Computed values

compound; space group; case; method; remark; result
MgCaBaSbP; Cmc21, orthorhombic; substitutional La on the Ba site; HSE06; -; "transition level above valence band (+1/0) 1.28 eV; transition level below conduction band (+1/0) 0.02 eV"
bixbyite In2O3; -; pair made of substitutional C on the O site and H at an interstitial site; HSE06; "C_O–H_i(+7) may not be converged; the host may rearrange around C_O–H_i(+5); C_O–H_i(+5) may not be converged"; "transition level above valence band (+7/+5) 1.14 eV; transition level below conduction band (+7/+5) 1.46 eV"
Hg2AsO4F; C2/c, monoclinic; O antisite on the F site; HSE06; -; "transition level above valence band (+1/0) 0.39 eV; transition level below conduction band (+1/0) 1.82 eV; transition level above valence band (0/-1) 1.03 eV; transition level below conduction band (0/-1) 1.18 eV"
In2Ag2Te3S; C2, monoclinic; Ag vacancy; DD-RSH-CAM; -; "transition level above valence band (0/-1) 0.04 eV; transition level below conduction band (0/-1) 1.28 eV"
Ba6Te3SeS2; C2/m; Se vacancy; HSE06; further charges may be stable; "transition level above valence band (+2/+1) 1.18 eV; transition level below conduction band (+2/+1) 1.17 eV; transition level above valence band (+1/0) 2.23 eV; transition level below conduction band (+1/0) 0.12 eV"
h-InYO3; -; Y vacancy, on the 4b lattice site, (x, y, z) = (1/3, 2/3, 0.04); HSE06; further charges may be stable; "transition level above valence band (-2/-3) 1.48 eV; transition level below conduction band (-2/-3) 2.11 eV"
TiZr3O8; I-42m, tetragonal; substitutional Mn on the Zr site, crystallographic site 4d, (x, y, z) = (0, 0.5, 0.25); r2SCAN with HSE06 band edges; -; "transition level above valence band (+3/+2) 0.61 eV; transition level below conduction band (+3/+2) 4.52 eV; transition level above valence band (+2/+1) 0.89 eV; transition level below conduction band (+2/+1) 4.24 eV; transition level above valence band (+1/0) 1.44 eV; transition level below conduction band (+1/0) 3.69 eV"
ThCuTlSe3; Cmcm, orthorhombic; Th antisite on the Cu site; HSE06; -; "transition level above valence band (+3/+2) 1.04 eV; transition level below conduction band (+3/+2) 1.21 eV; transition level above valence band (+2/+1) 1.52 eV; transition level below conduction band (+2/+1) 0.74 eV"